Computed values

Ni6Fe3Se4S4 in R3m | PBE | volume of the unit cell (hexagonal axes): 798.7 Å³ | number of atoms in the cell: 51 | volume per atom: 15.66 Å³